Formula, Space group, System, Method, Remark, Result
Au4FBr3, "Cmm2, no. 35", "neutral vacancy on the Au sublattice (next to 1 F), 32-atom host supercell, chemical potentials taken from the elemental phases", TM, doubtful: it includes the strain energy of another functional's geometry, formation energy -0.16 eV
HgGa4P4Te, "R3m, no. 160", -1.2% isotropic strain within the (0001) plane, BLYP, -, density of states within about 0.2 eV of the Fermi level 0.091 states/eV per atom
cytosine monohydrate (C4H7N3O2), P21/c, -, r2SCAN+rVV10, -, hole mass (harmonic mean over directions) 4.284 m_e
La3Ag4Sn4, Immm, -, r²SCAN, -, magnetic moment 0.00 μB/atom
Mn2Fe5 (011) surface, "P-1, no. 2", -, r²SCAN, -, surface energy 2.21 J/m2
KLaZr2O6, "Amm2, no. 38", -, MACE-MPA-0 (machine-learned potential), -, lowest optical phonon at the zone centre (negative if imaginary) -35.23 cm⁻¹
Y3Rh2Cu, "P-3m1, no. 164", -, r²SCAN, -, volume 20.2 Å³/atom
amorphous As15Sb10Te42Se33, -, -, r2SCAN+rVV10, a learned potential made the glass, density 5.266 g/cm³; Young's modulus 19.1 GPa; mean coordination 2.35; mean bond length 2.649 Å; formation energy 0.0138 eV/atom
Fe2ZrIn, "Pmma, no. 51", -, r²SCAN, -, states at the Fermi level per eV per atom of its element (Fe 3d) 0.49; states at the Fermi level per eV per atom of its element (Zr 4d) 0.62; states at the Fermi level per eV per atom of its element (In 5s) 0.034; states at the Fermi level per eV per atom of its element (In 5p) 0.27
Na3ScCl6, "R3, no. 146", -, HSE06, -, volume 25.2 Å³/atom
AgCuCdSiTe4, "I-4, no. 82", -, HSE06+SOC, -, undoped conductivity over relaxation time (600 K) 0.00028 ×10¹⁸ per Ω m s; undoped conductivity over relaxation time (900 K) 0.013 ×10¹⁸ per Ω m s
LiBaGe2, "Pnma, no. 62", -, r²SCAN, -, resistivity rise at 300 K 0.36 % per K; resistivity at 77 K 5.5 μΩ cm; resistivity of 8nm wire along best of three axes at 300 K 50 μΩ cm; current weighted mean free path at 300 K 12 nm; Drude lifetime at 300 K 17 fs; electronic thermal conductivity by Wiedemann Franz at 300 K 21 W/(m K)
Hf2V4Zn3C3, "C2/c, no. 15", -, r²SCAN, -, plasma frequency 1.91 eV; rms Fermi velocity 2.07 ×10⁵ m/s; resistivity times mean free path 30.3 ×10⁻¹⁶ Ω m²; lowest plasma frequency 1.79 eV; highest plasma frequency 2.09 eV; resistivity times mean free path along best axis 25.5 ×10⁻¹⁶ Ω m²
Y6GeS5, "C2/m, no. 12", -, r²SCAN, -, bulk modulus 91 GPa
Tl3Pr2DyTe6, "C2/m, no. 12", -, r2SCAN+rVV10 shifted to the HSE06 gap, -, refractive index at long wavelengths 3.01; electronic permittivity 9.07; refractive index at 589 nm 3.59; birefringence at long wavelengths 0.021; birefringence at 589 nm 0.023; onset of direct absorption at 1 per μm 2.16 eV
LaPd3Zn2, "P6/mmm, no. 191", -, r²SCAN, -, colour CIELAB (L*) 80; colour CIELAB (a*) 2; colour CIELAB (b*) -1; colour CIELAB (C*) 2
BaMgSn, P4/nmm, -, r²SCAN, -, permittivity at 633 nm (ε1) 15; permittivity at 633 nm (ε2) 25
ScZrRhCu, "F-43m, no. 216", external pressure of 12 GPa, r²SCAN, -, volume 15.9 Å³/atom
Mg2ScN, R-3m, -, PET-OMat-S (machine-learned potential), -, shear modulus (Hill average) 27.77 GPa; Young's modulus (Hill average) 72.21 GPa; elastic constant C11 148.3 GPa; elastic constant C12 38.83 GPa; elastic constant C13 28.14 GPa; elastic constant C33 81.20 GPa
VPd5Pt6, "Cmmm, no. 65", -, r²SCAN, -, states at Fermi level with spin-orbit coupling 1.13 per eV per atom
MgZn3SeTe3, "Amm2, no. 38", -, HSE06, -, calculated band gap 1.63 eV
RbK2PtO2, "Pnnm, no. 58", -, r²SCAN, -, elastic constant (C11) 41.2 GPa; elastic constant (C12) 22.5 GPa; elastic constant (C13) 19.0 GPa; elastic constant (C22) 28.0 GPa; elastic constant (C23) 19.4 GPa; elastic constant (C33) 52.3 GPa
BiTe2Br4 (010) surface, "P-1, no. 2", "Te termination above Br, from the bulk band edges", HSE06, -, surface electron affinity 5.15 eV
CuP10, "P-1, no. 2", hole carriers, r2SCAN+SOC, "The undoped crystal's own electrons and holes change the coefficient by 10 μV/K or more up to 10¹⁸ per cm³ at 900 K, and the second set's often at heavier doping and lower temperature too. Those values hang on the gap, and on giving electrons and holes the same relaxation time. r2SCAN usually makes a gap too narrow. HSE06 gives these bands a gap of 1.67 eV", Seebeck coefficient at 900 K (doping 1e+18 per cm³) 535 μV/K; Seebeck coefficient at 900 K (doping 1e+19 per cm³) 488 μV/K; Seebeck coefficient at 900 K (doping 1e+20 per cm³) 290 μV/K; Seebeck coefficient at 900 K (doping 1e+21 per cm³) 85 μV/K
RbSnSeS2, "P-1, no. 2", -, r2SCAN+rVV10, -, hole mass (at 3° from [111]) 0.83 m_e; hole mass (at 18° from [01−1]) 3.7 m_e; hole mass (at 11° from a) 6.4 m_e
Ba3Pt3Ga, C2/m, -, r²SCAN, -, calculated band gap 0.00 eV
ZnZr2F11, C2/c, -, r²SCAN, -, electron density of states mass 22 m_e; effective density of conduction states at 300 K 2.5e+21 per cm³; distance to the next conduction band of its spin 0.00 eV; hole mass 13 m_e; hole density of states mass 19 m_e; effective density of valence states at 300 K 2.1e+21 per cm³
Tl2CdMnF6, "Fm-3m, no. 225", -, r2SCAN+U, -, energy above hull 0.0 meV/atom; density 7.09 g/cm³; formation energy with spin-orbit coupling -2.385 eV/atom
Ba2CaReO6 (100) surface, "I4/m, no. 87", thickness t = 11.8 Å, r²SCAN, -, density of states within about 0.2 eV of the Fermi level 0.550 states/eV per atom
YMgGe, I4/mmm, -, r²SCAN, -, field gradient Vzz (Ge) 4.02 ×10²¹ V/m²; field gradient's asymmetry (Ge) 0.00; quadrupole coupling size (Ge) 19.1 MHz; highest NQR line (Ge) 3.18 MHz
Mg5Pd10Si16, F-43m, -, r²SCAN, "metallic, and in good metals electrons carry most of the heat", bulk over shear modulus 1.89; longitudinal sound speed 6.24 km/s; transverse sound speed 3.47 km/s; mean sound speed 3.86 km/s; Debye temperature 456 K; minimum lattice thermal conductivity 1.2 W/(m K)
AlGeTe3, "P-31m, no. 162", "isolated sheet, 2-layer slab", HSE06+D3, -, calculated band gap 1.87 eV